Calculated properties

## Cs4Mg3H10 (space group Cmce), Cu_{Mg} defect, Wyckoff site 4a, x = 0, y = 0, z = 0
DD-RSH-CAM results
remark: further charges may be stable
(+3/+2) CTL above the VBM: 0.65 eV
(+3/+2) CTL below the CBM: 5.00 eV
(+2/+1) CTL above the VBM: 2.10 eV
(+2/+1) CTL below the CBM: 3.55 eV
(+1/0) CTL above the VBM: 2.71 eV
(+1/0) CTL below the CBM: 2.93 eV

## Sr3BN3 (space group P4/mmm), B_{N} defect, 2g site at (0, 0, 0.34)
r2SCAN with HSE06 band edges results
remark: further charges may be stable
(-1/-2) CTL above the VBM: 0.84 eV
(-1/-2) CTL below the CBM: 0.48 eV

## IrPS (space group P213), T/K = 300
r2SCAN results
median mean free path Λ of thermal energy carriers: 270 nm
median group velocity vg of the heat carriers: 3.4 km s⁻¹
median heat-carrier lifetime: 69 ps

## orthorhombic YGe(001) grown on cubic TiN(100)
r2SCAN+rVV10 results
work of separation W_sep: 1.10 J/m2
minimum distance across the interface d_min: 2.45 angstrom
work function of YGe minus that of TiN: 0.37 eV

## CrCuAl2 (space group P4/mmm)
r2SCAN results
lightness in the CIE L*a*b* color space: 79
CIE 1976 a* coordinate: 0.00
CIELAB yellow-blue coordinate b*: 1
metric chroma C*ab: 1

## CuNCO (space group Cm)
r2SCANh results
calculated energy gap: 3.41 eV

## Sr2La2Cu3FeO10 (space group Pbam)
r2SCAN+U results
5d-projected electron count per La site in the occupied bands: 1.2
normalized first moment of the occupied La 5d projected density of states about EF: -3.05 eV
4f-projected electron count per La site in the occupied bands: 0.2
normalized first moment of the occupied La 4f projected density of states about EF: -2.02 eV
3d-projected electron count per Cu site in the occupied bands: 9.2
normalized first moment of the occupied Cu 3d projected density of states about EF: -3.78 eV

## tetragonal zinc fluoride
r2SCAN results
electron polaron coupling constant α: 3.11
polaron binding energy for electrons: 167 meV
polaron mass for electrons: 0.87 mₑ
Fröhlich coupling constant α for holes: 8.15
average longitudinal optical (LO) phonon energy: 51 meV

## Rb2VO3 (space group Cmcm)
r2SCAN+U results
bulk modulus: 58 GPa

## YIr2Zn (space group R3m), on the lattice of YCo2Zn
PBEsol results
average nearest-neighbor distance: 2.502 angstrom
mean bond length between the Ir site and its 6 nearest neighbours: 2.476 angstrom

## Ca2CuO4 (space group I4/mmm)
PBEsol results
bulk modulus: 133 GPa

## Sc8CuC4 (space group P-1)
GAM results
D(E) averaged from about 0.4 eV below to about 0.4 eV above EF: 0.850 states/eV per atom

## NiCr2Se4 (space group C2/m), T/K = 600
r2SCAN results
median mean free path Λ of thermal energy carriers: 9.1 nm
median group velocity vg of the heat carriers: 2.4 km s⁻¹
median heat-carrier lifetime: 3.7 ps

## ScMgNiIn (space group F-43m)
HSE06 results
ΔEf: -0.30 eV/atom

## amorphous Al50Si20Hf18La12 oxide
r2SCAN+rVV10 results
remark: a learned potential made the glass; this method failed its lab check; its conductivities tend to be low
κAF(100 K): 0.376 W/(m·K)
κAF(150 K): 0.556 W/(m·K)
κAF(200 K): 0.693 W/(m·K)
κAF(250 K): 0.795 W/(m·K)
κAF(400 K): 0.967 W/(m·K)
κAF(500 K): 1.02 W/(m·K)

## La5Bi3 (space group P63/mcm)
PBEsol results
magnetization M: 0.00 μB/atom

## C2H4N8O2Rb2 (space group P21/c)
r2SCAN+rVV10 results
rubidium electric field gradient (Vzz): -1.66 ×10²¹ V/m²
quadrupole asymmetry parameter for rubidium: 0.44
size of the Rb NMR quadrupolar coupling CQ: 5.35 MHz
highest pure quadrupole resonance frequency of rubidium: 2.76 MHz
carbon electric field gradient (Vzz): 1.18 ×10²¹ V/m²
quadrupole asymmetry parameter for carbon: 0.92

## CaRhGeSi2 (space group I4mm)
r2SCAN results
reflection dip wavelength λ_dip: 510 nm
reflectance at the dip: 45 %

## CdAlSbS (space group R3m)
r2SCAN results
ε_elec from r2SCAN: 7.62

## Sr2PtPd3 (space group R-3m), Zn_{Pt} defect, on 1 of 4 sublattice sites
LDA results
D(E) averaged from about 0.4 eV below to about 0.4 eV above EF: 0.473 states/eV per atom

## Ca2(Se2O5)(SeO3) (space group P-1), electrons
r2SCAN + SOC results
S (300 K, doping 1e+18 cm⁻³): -656 uV/K
S (300 K, doping 1e+19 cm⁻³): -458 uV/K
S (300 K, doping 1e+20 cm⁻³): -261 uV/K
S (300 K, doping 1e+21 cm⁻³): -81 uV/K

## AgCu2I4 (space group P-42m)
GFN1-xTB (tight binding) results
mean atomic volume: 33.2 Å3/atom

## SrPdIn2Si (space group I4mm)
r2SCAN results
bare Drude plasma energy: 5.16 eV
smallest principal Drude plasma energy ħω_p: 5.01 eV
lowest-energy plasmon: 12.34 eV
solar absorptance of an opaque sample: 44 %
daylight transmittance of a 10 nm film: 17 %
hyperbolic window width: 0.00 eV

## Ba2NiTe4O10Cl2 (space group P-1), at 300 K
r2SCAN+U results
κ_lat: 1.7 W/(m·K)
isotopically pure lattice thermal conductivity: 1.7 W/(m·K)
lattice thermal conductivity at a grain size of 100 nm: 1.4 W/(m·K)
thermal diffusivity of the lattice: 0.94 mm²/s
isochoric volumetric heat capacity: 1.83 MJ/(m³ K)
heat-capacity-weighted mean anharmonic linewidth relative to frequency (%): 3.0